Crystal	Space group	Method	Result
SnTa5	No. 65	DFT-r2SCAN	unit-cell volume (12 atoms) 221.4 Å³
In2Al2AsP3	P3m1	optB88-vdW	unit cell volume 194.6 Å³; number of formula units Z 1